Computed values

DFT-r2SCAN run on Nb4FeSi in P4/mcc finished: volume = 16 Å³ per atom
SCAN run on Zn2La2I in P-6m2 finished: volume = 28 Å³ per atom
DFT-HSE06 run on LaNaTe2O8 in I-4 finished: volume = 14 Å³ per atom
DFT-HSE06 run on Ga2Te3 (gallium sesquitelluride) in Imm2 finished: volume = 32 Å³ per atom
r2SCAN+rVV10 run on In2Ga2P3Bi in Cmm2 finished: volume = 25 Å³ per atom
PET-MAD-S 1.6 (machine-learned potential) run on SnPb7Se8 in Fm-3m finished: volume = 29 Å³ per atom
DFT-PBEsol run on FeSrBa2O6 in I4/m finished: volume = 15 Å³ per atom
DFT-r2SCAN run on MnCuZn2 in Fm-3m finished: volume = 13 Å³ per atom
r2SCAN+rVV10 run on Ba6Pt2Cu in C2/m finished: volume = 45 Å³ per atom
BLYP run on inverse spinel cupric ferrite in Imma finished: volume = 11 Å³ per atom
PET-OMAD-S (machine-learned potential) run on Cu2YCaGe2 in P-3m1 finished: volume = 19 Å³ per atom
SOGGA11 run on CuRu2W in Pmmm finished: volume = 14 Å³ per atom